Computed values

At the SevenNet-l3i5 (machine-learned potential) level, Ag2CoCu (Ama2, orthorhombic) shows a conventional cell volume (Z = 4) of 238.4 Å³ and a volume per atom of 14.90 Å³.
At the r2SCAN meta-GGA level, CaTi36Si17N18 (P-6m2) shows a conventional cell volume (Z = 1) of 892.1 Å³.
According to PET-OMat-S (machine-learned potential), AlGaO4Zn (R3m, rhombohedral) has a conventional cell volume (hexagonal axes, Z = 3) of 224.6 Å³.
According to r2SCAN meta-GGA, VWTi2Si4 (Pmm2) has a conventional cell volume of 114.3 Å³, a number of atoms in the cell of 8 and a volume per atom of 14.29 Å³.
According to DFT (PBE), N3Ta2Zr (P-3m1, trigonal) has a conventional cell volume (Z = 1) of 67.15 Å³.
At the PET-OMAD-S (machine-learned potential) level, AsCuN2 (I-42d, tetragonal) shows a conventional cell volume of 178.8 Å³, a number of formula units Z of 4 and a volume per atom of 11.17 Å³.
At the MACE-MPA-0 (machine-learned potential) level, AgInMgSSe2 (P1, triclinic) shows a conventional cell volume (Z = 1) of 162.8 Å³ and a volume per atom of 27.13 Å³.
According to DFT (PBEsol), AgNi5Sn2 (Amm2, orthorhombic) has a conventional cell volume of 213.1 Å³ and a number of atoms in the cell of 16.
At the rev-vdW-DF2 level, AsHgSb (R3m, rhombohedral) shows a conventional cell volume (hexagonal axes, 9 atoms) of 266.6 Å³.
At the HSE06 hybrid DFT level, ZrPdAuAl (Imm2) shows a conventional cell volume (8 atoms) of 138.1 Å³.
According to PET-OMat-S (machine-learned potential), Ag2As2S3Se2Te (Cm, monoclinic) has a conventional cell volume (20 atoms) of 558.3 Å³.
According to r2SCAN meta-GGA, rock-salt CdTe (Fm-3m, cubic) has a conventional cell volume (8 atoms) of 225.0 Å³.